Calculated properties

CeRhIn$_5$ (P4/mmm) was studied in rVV10, where its magnetic moment per formula unit equals 0.98 μB.
Within r²SCAN, half-Heusler NbRuSb (F$\bar{4}$3m) is found to have a magnetic moment per formula unit of 0.00 μB.
La16Ir15AsO48 (P1) was studied in r2SCANh, where its magnetic moment per formula unit equals 0.00 μB.
Bi2InTe4 (R-3m) was studied in LDA, where its magnetic moment per formula unit equals 0.00 μB.
MgHf$_3$ (Pm$\bar{3}$m) was studied in r²SCAN, where its magnetic moment per formula unit equals 0.00 μB.
CoRu$_3$Si$_4$ (Pm) was studied in r²SCAN (remark: another spin order may be lower), where its magnetic moment per formula unit equals 0.99 μB.
Within GGA-PBEsol, VPd2Au (Cmcm) (remark: not the ground state) is found to have a magnetic moment per formula unit of 1.55 μB.
Ca2Ir2Sn (C2/c) was studied in r²SCAN, where its magnetic moment per formula unit equals 0.00 μB.
LaPt$_4$B (P6/mmm) was studied in r²SCAN, where its magnetic moment per formula unit equals 0.00 μB.
Mn$_2$Co$_3$Au$_3$ (Pmmm) was studied in GGA-PBEsol (remark: another spin order may be lower), where its magnetic moment per formula unit equals 11.72 μB.
Hf$_2$Mn$_3$Al (P6$_3$/mmc) was studied in GGA-PBEsol, where its magnetic moment per formula unit equals 0.00 μB.
Within r²SCAN, PbCe₂Si₂S₈ (No. 9) is found to have a magnetic moment per formula unit of 0.00 μB.
Within WC, Rh2Cu (I4/mcm) (remark: another spin order may be lower) is found to have a magnetic moment per formula unit of 1.57 μB.
Zr$_3$RuO (Cmcm) was studied in r²SCAN, where its magnetic moment per formula unit equals 0.00 μB.
Li2Zn2InGa5As8 (Pmm2) was studied in r2SCAN+rVV10, where its magnetic moment per formula unit equals 0.00 μB.
Within r²SCAN, Nb$_2$Sb$_{24}$O$_{41}$ (P222) is found to have a magnetic moment per formula unit of 0.00 μB.
Within r²SCAN, CuZnP$_2$O$_7$ (C2/c) (remark: another spin order may be lower) is found to have a magnetic moment per formula unit of 1.00 μB.
Within r²SCAN, Zr3Be2C4 (R-3m) is found to have a magnetic moment per formula unit of 0.00 μB.
NaCaPt$_2$Cd (Imm2) was studied in r²SCAN, where its magnetic moment per formula unit equals 0.00 μB.
NiGaS$_2$Cl (Cc) was studied in r2SCAN+rVV10, where its magnetic moment per formula unit equals 0.00 μB.
Within optB88-vdW, Mn$_2$Ru$_4$SiGe (P4/mmm) (remark: another spin order may be lower) is found to have a magnetic moment per formula unit of 6.03 μB.
Within r²SCAN, La$_3$Y$_2$Sb$_3$As (P6$_3$/mcm) is found to have a magnetic moment per formula unit of 2.71 μB.
KNi$_2$CoO$_6$ (P1) was studied in r2SCAN+U, where its magnetic moment per formula unit equals 0.00 μB.
Lu$_4$NbTl$_3$ (I4/mcm) was studied in r²SCAN, where its magnetic moment per formula unit equals 0.92 μB.